Simulation summary

According to DFT-r2SCAN, Gd2Hf2O5S2 (I4/mmm) (at 600 K) has a median speed (heat carriers along the best direction) of 2.2 km/s and a median lifetime (heat carriers along the best direction) of 7.1 ps.